Computed values

r²SCAN run on ordered In0.25Ga0.75N in Amm2, -1% (001) biaxial strain finished: a = 3.236 Å, unit-cell edge length b = 6.492 Å, unit-cell parameter c = 9.396 Å, ρ_calc = 6.392 g cm⁻³, avg. NN distance rNN = 1.966 Å, minimum first-shell distance around In = 2.090 Å
r²SCAN run on VTl3Se4 in I-43m, Se-site Cl, 1/16 substitution finished: a = 7.832 Å, mean shortest interatomic distance from the doping site = 2.262 Å, relative change in volume per atom = 0.284 %